Computed values

## Ag₂SiP₂ (space group #122)
r2SCAN meta-GGA results
root-mean-square displacement of Ag along one axis at 0 K: 0.051 Å
root-mean-square displacement of Si along one axis at 0 K: 0.048 Å
root-mean-square displacement of P along one axis at 0 K: 0.049 Å

## orpiment (As₂S₃) (space group #14), V_As (q = 0), 4e site (0.38, 0.18, 0.01), under As-rich conditions
r²SCAN+rVV10 results
unrelaxed E_form: 3.93 eV